Crystal	Space group	Theory	Remark	Result
Cd4Cl3FAt4	I-42m	LDA	-	volume of the unit cell (Z = 2) 653.7 Å³
Sc2Ge2O7	I-42d	r2SCAN	-	volume of the unit cell 443.5 Å³; number of formula units Z 4; volume per atom 10.08 Å³
Co2AlGe	Fm-3m	r2SCAN	-	volume of the unit cell 184.0 Å³; number of atoms in the cell 16
K3Ag2Te6	I4/mmm	r2SCAN+rVV10	-	volume of the unit cell (22 atoms) 711.9 Å³
Rb2CuF4	Cmce	r2SCAN	-	volume of the unit cell 477.4 Å³; number of formula units Z 4
MnTe	Cmc21	PET-OMat-S (machine-learned potential)	doubtful	volume of the unit cell 258.6 Å³; number of atoms in the cell 8
Lu2VW2Si4	P21/c	PBE	-	volume of the unit cell (18 atoms) 290.0 Å³
NaLiAu2Ge2	Pmn21	r2SCAN	-	volume of the unit cell (12 atoms) 229.3 Å³; volume per atom 19.11 Å³
In5Ga2AlN8	P3m1	r2SCAN	-	volume of the unit cell 222.5 Å³; number of formula units Z 1
CoGa2	Cmcm	PET-OMat-S (machine-learned potential)	-	volume of the unit cell 504.7 Å³; number of atoms in the cell 36; volume per atom 14.02 Å³
PN2Cl5	P1	HSE06+D3	-	volume of the unit cell (8 atoms) 231.1 Å³
MnHg3Se4	P-43m	PBEsol	-	volume of the unit cell 220.7 Å³; number of atoms in the cell 8; volume per atom 27.59 Å³
AuCuSn2	P-3m1	PBEsol	-	volume of the unit cell (Z = 1) 81.15 Å³
K2AgNbTe4	Fddd	r2SCAN+rVV10	-	volume of the unit cell (64 atoms) 2279 Å³; volume per atom 35.61 Å³
LiMgPt4	P-6	SevenNet-0 (machine-learned potential)	-	volume of the unit cell 92.00 Å³; number of atoms in the cell 6
TlGaSe2	I4/mcm	r2SCAN+rVV10	-	volume of the unit cell (16 atoms) 413.4 Å³